Computed values

When SnSiO4 (I-4) is calculated with HSE06@PBE, the theoretical smallest direct gap is 5.401 eV.
We ran DFT-PBE on cubic Al1 Sb1 (F-43m) and found that its theoretical smallest direct gap is 1.322 eV. In the lab, it shows a smallest direct gap of 2.3 eV (zincblende, 0 K, at zone centre).
We ran GW (G0W0@PBE) on CuAu-ordered GaAlAs₂ (P-4m2) and found that its theoretical smallest direct gap is 1.946 eV.
When monoclinic Au1 Na1 Te4 (P2/c) (P = 2 GPa) is calculated with revPBE, the theoretical smallest direct gap is 0.684 eV.
When 2H-SiC (P63mc) (-0.8% biaxial strain in the (11-20) plane) is calculated with r2SCAN+D4, the theoretical smallest direct gap is 4.443 eV. As measured, unstrained SiC (3C, F-43m) has a smallest direct gap of 6.0 eV (298 K).
When 2H-AlN (P = 10 GPa) is calculated with GW (G0W0@PBE), the theoretical smallest direct gap is 6.244 eV. Measurements on AlN (adamantine, P63mc) at ambient pressure find a band gap of 6.2 eV (300 K).
We ran PW91 on zinc-blende CdTe and found that its theoretical smallest direct gap is 0.533 eV. Experimentally, it has a band gap of 1.47 eV (300 K).
When a 2D form of Al2 S1 Se1 is calculated with DFT-HSE06, the theoretical smallest direct gap is 3.519 eV.
We ran DFT-HSE06 on SiSn (P-6m2) (+1.5% biaxial strain in the (0001) plane) and found that its theoretical smallest direct gap is 0.498 eV.
When TaNbO5 (Pmc21) (-3% uniaxial strain along [100]) is calculated with HSE06@PBE, the theoretical smallest direct gap is 3.817 eV.
We ran GW (G0W0@PBE) on O3-NaScO2 (R-3m) (+2% biaxial strain in the (0001) plane) and found that its theoretical smallest direct gap is 6.690 eV.
When rhombohedral C1 Ge1 (R-3m) (uniaxial [0001] strain of +2.4%, laterally clamped) is calculated with PBE+D3, the theoretical smallest direct gap is 1.871 eV.